First-principles data

derived from perturbation theory for the dielectric response (r2SCAN) run on trigonal Bi2Pb3Te6 in P3_112, No. 151 finished: mean Born dynamical charge on Bi = 8.25 e, maximum refractive index n over all polarization directions = 5.28